r²SCAN predicts that PdLi2F6 (P42/mnm, tetragonal) (at T = 300 K) has a frequency below which heat is carried (50%) of 68 cm-1 and a frequency below which heat is carried (90%) of 207 cm-1.
r²SCAN gives germanium(II) oxide (P212121, orthorhombic) (at T = 600 K) a frequency below which heat is carried (50%) of 46 cm-1 and a frequency below which heat is carried (90%) of 174 cm-1.